First-principles data

Bi2 Ca1 Nb1 O8 (Cmmm, no. 65)
functional: r²SCAN
energy above the convex hull: 89 meV atom⁻¹
atomisation energy per atom: 4.91 eV per atom
electronic DOS g(E$_F$): 0.15 per eV per atom
γ$_{band}$: 4.3 mJ/(mol K²)
ρ$_{calc}$: 6.78 g/cm3
formation energy with SOC: -1.848 eV per atom

Cu2AuSi (Pnma)
functional: r²SCAN
energy above the convex hull: 57 meV atom⁻¹
atomisation energy per atom: 3.97 eV per atom
electronic DOS g(E$_F$): 0.35 per eV per atom
γ$_{band}$: 3.32 mJ/(mol K²)
ρ$_{calc}$: 10.4 g/cm3
formation energy with SOC: -0.007 eV per atom

Ba2RhSn2 (C2/m)
functional: r²SCAN
energy above the convex hull: 73 meV atom⁻¹
atomisation energy per atom: 3.88 eV per atom
electronic DOS g(E$_F$): 0.50 per eV per atom
γ$_{band}$: 5.85 mJ/(mol K²)
ρ$_{calc}$: 6.38 g/cm3
formation energy with SOC: -0.672 eV per atom

O9 P2 Sr1 V2 (Pnma, no. 62)
functional: r2SCAN+U
Cv (T = 50 K): 36 J/(mol K)
Cv (T = 100 K): 95 J/(mol K)
Cv (T = 200 K): 182 J/(mol K)
Cv (T = 298 K): 235 J/(mol K)
Cv (T = 600 K): 305 J/(mol K)
Cv (T = 1000 K): 332 J/(mol K)

As1 Hg1 Sb1 Sn3 (P2$_1$/m, no. 11)
functional: r2SCAN+rVV10
energy above the convex hull: 69 meV atom⁻¹
atomisation energy per atom: 2.80 eV per atom
electronic DOS g(E$_F$): 0.40 per eV per atom
γ$_{band}$: 5.64 mJ/(mol K²)
ρ$_{calc}$: 7.90 g/cm3
formation energy with SOC: 0.025 eV per atom

Hf1 Mo6 Ta5 (Immm, no. 71)
functional: r²SCAN
energy above the convex hull: 36 meV atom⁻¹
atomisation energy per atom: 6.81 eV per atom
electronic DOS g(E$_F$): 0.84 per eV per atom
γ$_{band}$: 23.6 mJ/(mol K²)
ρ$_{calc}$: 13.63 g/cm3
formation energy with SOC: -0.157 eV per atom

perovskite PrGaO$_3$
functional: r²SCAN
Cv (T = 50 K): 14.5 J/(mol K)
Cv (T = 100 K): 41.5 J/(mol K)
Cv (T = 200 K): 80.5 J/(mol K)
Cv (T = 298 K): 99.5 J/(mol K)
Cv (T = 600 K): 117.0 J/(mol K)
Cv (T = 1000 K): 122.0 J/(mol K)

Cr2 Ru5 (C2/c, no. 15)
functional: r²SCAN
energy above the convex hull: 67 meV atom⁻¹
atomisation energy per atom: 5.43 eV per atom
electronic DOS g(E$_F$): 0.93 per eV per atom
γ$_{band}$: 15.40 mJ/(mol K²)
ρ$_{calc}$: 10.84 g/cm3

Cr3Os (Pm-3n)
functional: PBEsol+DMFT
Sommerfeld coefficient: 17.780 mJ/(mol K²)

B1 Ca1 Co3 Cu1 (P6/mmm, no. 191), biaxial ε$_∥$ = +1.5%, (0001) plane
functional: PBEsol+DMFT
Sommerfeld coefficient: 46.932 mJ/(mol K²)

Bi12 Ir4 Sn1 (Im$\bar{3}$, no. 204)
functional: r2SCAN+rVV10
energy above the convex hull: 57 meV atom⁻¹
atomisation energy per atom: 3.80 eV per atom
electronic DOS g(E$_F$): 0.31 per eV per atom
γ$_{band}$: 12.4 mJ/(mol K²)
ρ$_{calc}$: 12.24 g/cm3
formation energy with SOC: 0.051 eV per atom

CaCo2SiSb (I4mm), -1.2% biaxial strain in the (001) plane
functional: PBEsol+DMFT
Sommerfeld coefficient: 9.715 mJ/(mol K²)

Fe1 Ni5 (Cmmm, no. 65)
functional: r²SCAN
Cv (T = 50 K): 19.2 J/(mol K)
Cv (T = 100 K): 73.8 J/(mol K)
Cv (T = 200 K): 123.0 J/(mol K)
Cv (T = 298 K): 136.8 J/(mol K)
Cv (T = 600 K): 146.4 J/(mol K)
Cv (T = 1000 K): 148.2 J/(mol K)

Co1 Ga5 Sc1 (P4/mmm, no. 123)
functional: r²SCAN
energy above the convex hull: 0.0 meV atom⁻¹
atomisation energy per atom: 3.71 eV per atom
electronic DOS g(E$_F$): 0.29 per eV per atom
γ$_{band}$: 4.76 mJ/(mol K²)
ρ$_{calc}$: 6.81 g/cm3

Mn6SbO12 (R-3)
functional: r2SCAN+U
energy above the convex hull: 64 meV atom⁻¹
electronic DOS g(E$_F$): 0.20 per eV per atom
γ$_{band}$: 8.9 mJ/(mol K²)
ρ$_{calc}$: 5.35 g/cm3
formation energy with SOC: -1.863 eV per atom

BaAl2S4 (I422)
functional: PET-OMAD-S (machine-learned potential)
min. optical phonon freq. at Γ (imag. as negative): 41.55 1/cm
average linear thermal expansion coefficient at 300 K: 15.88 ppm/K
basal-plane linear expansion coefficient α$_⊥$ at 300 K: 23.28 ppm/K
CTE ∥ c at 300 K: 1.078 ppm/K
Grüneisen parameter at 300 K: 1.062
constant-pressure heat capacity (Cp) at 300 K: 155.33 J/(mol K)

Ge1 Rh2 Ta1 (Cmcm, no. 63)
functional: r²SCAN
energy above the convex hull: 69 meV atom⁻¹
atomisation energy per atom: 6.23 eV per atom
electronic DOS g(E$_F$): 0.33 per eV per atom
γ$_{band}$: 3.08 mJ/(mol K²)
ρ$_{calc}$: 12.55 g/cm3
formation energy with SOC: -0.548 eV per atom

BaSrCa (Fmm2)
functional: r²SCAN
energy above the convex hull: 26 meV atom⁻¹
atomisation energy per atom: 1.96 eV per atom
electronic DOS g(E$_F$): 1.20 per eV per atom
γ$_{band}$: 8.52 mJ/(mol K²)
ρ$_{calc}$: 2.64 g/cm3

Y2IrAl7Ge4 (P-421m)
functional: r²SCAN
energy above the convex hull: 19 meV atom⁻¹
atomisation energy per atom: 4.55 eV per atom
electronic DOS g(E$_F$): 0.18 per eV per atom
γ$_{band}$: 6.0 mJ/(mol K²)
ρ$_{calc}$: 5.30 g/cm3
formation energy with SOC: -0.550 eV per atom

B6 Ba7 Cr1 O18 (P$\bar{1}$, no. 2)
functional: r2SCAN+U
Cv (T = 50 K): 141 J/(mol K)
Cv (T = 100 K): 291 J/(mol K)
Cv (T = 200 K): 461 J/(mol K)
Cv (T = 298 K): 554 J/(mol K)
Cv (T = 600 K): 698 J/(mol K)
Cv (T = 1000 K): 755 J/(mol K)

BeCuAlSe3 (Cm)
functional: r²SCAN
min. optical phonon freq. at Γ (imag. as negative): 73.80 1/cm
average linear thermal expansion coefficient at 300 K: 7.960 ppm/K
Grüneisen parameter at 300 K: 0.973
constant-pressure heat capacity (Cp) at 300 K: 133.08 J/(mol K)
entropy S at T = 298.15 K: 177.30 J/(mol K)

B1 Ca1 Fr1 O3 (P2$_1$3, no. 198)
functional: r²SCAN
S$_{vib}$(50 K): 26.4 J/(mol K)
S$_{vib}$(100 K): 60.0 J/(mol K)
S$_{vib}$(200 K): 113.4 J/(mol K)
S$_{vib}$(298 K): 153.0 J/(mol K)
S$_{vib}$(600 K): 237.0 J/(mol K)
S$_{vib}$(1000 K): 307.8 J/(mol K)

C8 Cl5 La8 (P2$_1$/c, no. 14)
functional: r²SCAN
energy above the convex hull: 2 meV atom⁻¹
atomisation energy per atom: 5.97 eV per atom
electronic DOS g(E$_F$): 0.32 per eV per atom
γ$_{band}$: 15.5 mJ/(mol K²)
ρ$_{calc}$: 5.12 g/cm3

YZr2N3 (P-3m1)
functional: r2SCAN, harmonic, at constant volume
r2SCAN harmonic phonon heat capacity at 298 K: 120.0 J/(mol K)